Formula	System	Theory	Phonon thermal conductivity in the a direction inside one 100 nm grain [W/(m K)]	κ<sub>L</sub> along b in a single 100 nm grain [W/(m K)]	Lattice thermal conductivity κ<sub>L</sub> of an individual 100 nm crystallite along the c axis [W/(m K)]
erniggliite (Tl<sub>2</sub>SnAs<sub>2</sub>S<sub>6</sub>)	temperature: 300 K	r2SCAN+rVV10	0.78	0.78	0.29